DFT results

## Sb4Br3 (P-3)
r²SCAN+D4 results
E$_f$: -0.34 eV/atom

## rhombohedral Ba$_2$HfO$_6$Pb (R-3)
r²SCAN results
computed change in the minimum direct gap per unit volumetric strain: -10.46 eV

## orthorhombic Ba$_3$NbOSb$_3$ (Pnma)
HSE results
computed band gap: 1.18 eV

## TiGa2 (P6/mmm)
GGA-PBEsol results
V/N: 15.3 Å^3/atom

## tetragonal Ga$_8$K$_3$Zn (I-4m2)
GGA-PBEsol results
E$_f$: -0.15 eV/atom

## monoclinic CuF$_6$FeK (Cc)
r²SCAN results
E$_f$: -2.47 eV/atom

## orthorhombic CaCuFe$_2$O$_5$ (Cmcm)
r²SCAN results
crystallographic density D$_x$: 5.20 g cm⁻³
energy relative to the most stable decomposition products: 39 meV per atom
crystal binding energy relative to isolated atoms: 5.09 eV/atom

## orthorhombic Al$_2$CO (Pmc2$_1$)
HSE results
computed E$_g$^dir: 3.59 eV